Calculated properties

MACE-MPA-0 (machine-learned potential) run on orthorhombic Ir₂Mo in Cmcm finished: cell volume = 176.4 Å³, number of atoms in the cell = 12, volume per atom = 14.70 Å³
r²SCAN run on cubic Mg₄TeS₃ in Pm3̄m finished: cell volume (8 atoms) = 159.9 Å³, volume per atom = 19.99 Å³
r²SCAN run on orthorhombic Cu₄CaBaSi₄N₂ in Cmmm finished: cell volume = 376.9 Å³, number of formula units Z = 2, volume per atom = 15.70 Å³
LDA run on β-indium monoselenide in P6₃/mmc finished: cell volume = 224.8 Å³, number of formula units Z = 4
B3LYP run on Cu7AuP8N16 in I-4 finished: cell volume = 649.0 Å³, number of atoms in the cell = 64
r²SCAN run on hexagonal AlBeLiO₃ in P6₃mc finished: cell volume (Z = 2) = 91.68 Å³
PET-OMAD-S (machine-learned potential) run on rhombohedral GaBP₂ in R3m finished: cell volume (hexagonal axes, Z = 3) = 186.6 Å³
PBEsol run on beta-magnesium silicide finished: cell volume = 252.7 Å³, number of formula units Z = 4
r2SCAN+rVV10 run on Cs2Mn3Se4 in Ibam finished: cell volume (36 atoms) = 1040 Å³, volume per atom = 28.88 Å³
PBEsol run on kesterite-type copper zinc germanium selenide finished: cell volume (Z = 2) = 343.2 Å³
r²SCAN run on Ge3VO8 in Cmmm finished: cell volume = 226.3 Å³, number of formula units Z = 2
LDA run on trigonal Ti₃LaBa₂O₉ in P3̄m1 finished: cell volume = 181.5 Å³, number of atoms in the cell = 15